According to r2SCAN meta-GGA, the (001) surface of monoclinic AuPdF₄ (space group C2/c, monoclinic) (top layer a half-occupied layer of Au, then F) has a magnetization integrated within the sphere around each topmost Pd atom of 0.40 μB. At the r2SCAN meta-GGA level, the (101) surface of tetragonal Pt₄Ni₃Ta (space group I4/mmm, tetragonal) (top layer a half-occupied layer of Ni, then Pt, Ni, Pt and Ta) shows a magnetization integrated within the sphere around each topmost Ni atom of 0.65 μB. At the r2SCAN meta-GGA level, the (010) surface of Cu3Mo2O9 (space group P-1) (ending in O over O and Mo) shows a magnetization integrated within the sphere around each topmost Cu atom of 0.53 μB. At the r²SCAN+rVV10 level, the (011) surface of orthorhombic potassium pentachlorooxomolybdate(V) (K₂MoOCl₅) (space group Pnma, orthorhombic) (top layer KCl, then Cl and OCl) shows a magnetization integrated within the sphere around each topmost Mo atom of 0.38 μB.